First-principles data

When CsCd2Cl5 (space group Cmcm) is calculated with r2SCAN+rVV10, the electron mass parallel to the c-axis is 0.42 m₀, the electron mass parallel to the a-axis is 0.45 m₀ and the electron effective mass along [010] is 0.59 m₀.
We ran r²SCAN on La11Mg9Co4 (space group Cmmm) (remark: the magnetic order is undecided) and found that its maximum atomic magnetic moment μ_max is 1.55 μB, its net magnetization is 0.06 T, its magnitude of the spin polarisation P at the Fermi energy is 8 % and its FM stabilisation energy against the most favourable competing order is 2 meV per magnetic atom.
We ran r²SCAN on Sc3PTe2 (space group C2/m) and found that its color coordinate L* is 61, its CIELAB a* is 3, its b* (CIELAB color) is -1 and its C* is 3.
We ran r2SCAN+U on NaLiMn(CO3)(PO4) (space group P21) and found that its size of the Li NMR quadrupolar coupling CQ is 0.115 MHz, its position of the highest-frequency peak in the lithium NQR spectrum is 0.062 MHz, its EFG tensor eigenvalue Vzz for Mn is 2.39 ×10²¹ V/m², its electric field gradient asymmetry η at the manganese nucleus is 0.06, its size of the Mn NMR quadrupolar coupling CQ is 19.1 MHz and its position of the highest-frequency peak in the manganese NQR spectrum is 5.72 MHz.
We ran HSE on HfTiZr4Si4 (space group P4/m) (+1% (001) biaxial strain) and found that its density of electronic states g(E) within roughly 0.2 eV on either side of the Fermi level is 0.615 states/eV per atom, its E_strained − E_unstrained is 3.159 meV/atom and its mean in-plane stress σ∥ (positive = tensile) is 2.815 GPa.
When Co2MnSi(110) on AlInN2(100) [wurtzite (11-20)] is calculated with r2SCAN+rVV10 with HSE06 band edges (remark: this method failed a lab check: a barrier's change between two metals on one substrate), the electron Schottky barrier is 0.617 eV and the hole Schottky barrier is 1.90 eV.
When In2Te2S (space group Cc) is calculated with r2SCAN+rVV10, the formation energy from the elements is -0.5 eV/atom.
When Hf6CoTe2 (space group P-62m) is calculated with r²SCAN, the net magnetization is 0.0 Bohr magnetons per atom.